Simulation summary

Al3IrMg2 in R-3m | r²SCAN | ρλ product along the least favorable axis 17.6 ×10⁻¹⁶ Ω m²